First-principles data

KAgAlF5 (Pmmm) | GGA-PBEsol | volume of the unit cell 119.4 Å³ | number of formula units Z 1
tetragonal γ-LiAlO2 | r²SCAN | volume of the unit cell 166.4 Å³ | number of formula units Z 4